Within r2SCAN, orthorhombic K3Ag2F7 (Ccce) is found to have a reflectivity at 450 nm of 1 %, a reflectivity at 550 nm of 46 %, a reflectivity at 633 nm of 70 % and a reflectivity at 650 nm of 71 %.
Within r²SCAN+U, orthorhombic YCoO3 is found to have a root-mean-square displacement of Y along one axis at 0 K of 0.034 Å, a root-mean-square displacement of Co along one axis at 0 K of 0.033 Å and a root-mean-square displacement of O along one axis at 0 K of 0.051 Å.
Within r²SCAN+rVV10 with HSE06 band edges, the Sb vacancy in orthorhombic InSbS3 (Pnma) (in the growth limit that most favours this defect) (remark: further charges may be stable) is found to have a defect formation energy with E_F halfway between the VBM and CBM of 1.52 eV.
Within HSE06, the (011) surface of SrZr(PO4)2 (P-1) (ending in O over 2 O, from the bulk band edges) is found to have a surface ionization potential of 8.76 eV.
Within SevenNet-l3i5 (machine-learned potential), orthorhombic YTiAu6 (Pmm2) is found to have an E_f of -0.52 eV atom⁻¹.
orthorhombic ZnCoSnO4 (Imma) was studied in r²SCAN+U, where its E above hull equals 0.0 meV atom⁻¹, its mass per unit volume equals 6.29 g/cm3 and its ΔH_f (incl. SOC) equals -1.695 eV atom⁻¹.
The (10-10) surface of VGe2 (P6222) (ending in half a plane of Ge over V and, on the other side, ending in half a plane of Ge over Ge) was studied in r2SCAN, where its averaged surface energy E_surf equals 1.33 J m⁻² and its mean tensile surface stress τ (in-plane average) equals 0.9 N/m.
The phosphorus–selenium anti-site defect pair in monoclinic Sr2P2Se6 (P2_1/c) (charge: 0) was studied in r²SCAN+rVV10, where its energy required to interchange two atoms on nearby lattice sites equals 3.62 eV.
Within HSE06, NiTeO2 (P1) is found to have a theoretical width of the largest electronic gap close to E_F of 1.338 eV, a theoretical highest occupied to lowest unoccupied eigenvalue gap of 1.338 eV and a maximum atom-resolved spin moment of 1.581 Bohr magnetons.
Within r²SCAN+rVV10 shifted to the HSE06 gap, trigonal ordered EuI1.5Br0.5 (P3m1) is found to have a static refractive index n(0) of 1.88, an electronic contribution to the dielectric constant of 3.55, an index of refraction n for 589 nm light of 1.95, a zero-frequency electronic birefringence Δn(0) of 0.069, a birefringence value (Δn) at λ = 589 nm of 0.098 and an Abbe no. of 16.
Within r2SCAN, Ca2Mg3Ga2 (C2/m) is found to have an absorption cross section per particle volume (C_abs/V) for a small sphere immersed in water, 400 to 700 nm of 22 μm²/μm³ and an absorption cross section per particle volume (C_abs/V) for a small sphere immersed in water, 700 to 1350 nm of 3.8 μm²/μm³.
monoclinic Rb2TiHF7 (P2_1/m) was studied in r2SCAN, where its abs(C_Q) for H equals 0.212 MHz and its max. NQR freq. (H) equals 0.159 MHz.
trigonal CaZn2BiSb (P3m1) was studied in r²SCAN+rVV10, where its abs(C_Q) for Bi equals 23.3 MHz, its max. NQR freq. (Bi) equals 3.88 MHz, its EFG tensor eigenvalue V_zz for Sb equals -4.97 ×10²¹ V/m², its EFG asymmetry parameter η at the Sb site equals 0.00, its abs(C_Q) for Sb equals 65.2 MHz and its max. NQR freq. (Sb) equals 19.6 MHz.
Within r²SCAN+rVV10, trigonal Ba3Ag2Zn2P4 (P-3m1) (temp. 300 K) is found to have a third-order force as a percentage of the second-order force for classical thermal displacements of 23, a % of heat-carrying phonon scattering from 4ph processes of 16 and a wave-like tunneling share of κ_L in percent of 6.
Within r²SCAN+U, MgCo4O8 (C2) is found to have a theoretical minimum direct energy gap of 1.49 eV.
Within rev-vdW-DF2, rhombohedral TaS2 (R-3m) is found to have a D(E) averaged from about 0.2 eV below to about 0.2 eV above E_F of 0.503 states/eV per atom.
Within r²SCAN+rVV10, triclinic C12H20N6O2 (P-1) is found to have an E_f of -0.22 eV atom⁻¹.
Rb3Mn2PdCl9 (P-3m1) was studied in r²SCAN+U+rVV10, where its m_h (∥ ab) equals 5.2 m_e.
Cs2VTe2S (C2/m) was studied in r²SCAN+rVV10, where its E_f equals -1.11 eV atom⁻¹.
A dilute As solute in HfGe2 (Cmcm) was studied in r2SCAN (remark: it replaces Ge; with a chemical potential of -0.06 eV for the replaced atom), where its solution energy relative to the elemental solute equals -0.04 eV.
orthorhombic Mg2TaN3 (Cmc2_1) was studied in r2SCAN, where its mass per unit volume equals 5.708 g/cm3, its average nearest-neighbor distance equals 1.976 Å, its lattice parameter a equals 10.12 Å, its unit-cell parameter b equals 5.939 Å, its c lattice constant equals 5.259 Å and its ⟨d_NN⟩ (Ta site, 4-fold coordination) equals 1.951 Å.
Within r2SCAN, tetragonal YRh2Ge (I4/mmm) is found to have a Fermi-level DOS projected onto Y 4d orbitals (per eV per Y atom) of 0.21, a Fermi-level DOS projected onto Rh 4d orbitals (per eV per Rh atom) of 0.25, a Fermi-level DOS projected onto Ge 4s orbitals (per eV per Ge atom) of 0.017 and a Fermi-level DOS projected onto Ge 4p orbitals (per eV per Ge atom) of 0.24.
Within r2SCAN, rhombohedral La2NCl (R-3m) is found to have a compression modulus of 75 GPa.
tetragonal Mg8Al (I4/mmm) was studied in r2SCAN, where its absorption cross section per particle volume (C_abs/V) for a small sphere immersed in water, 400 to 700 nm equals 4.3 μm²/μm³ and its absorption cross section per particle volume (C_abs/V) for a small sphere immersed in water, 700 to 1350 nm equals 1.3 μm²/μm³.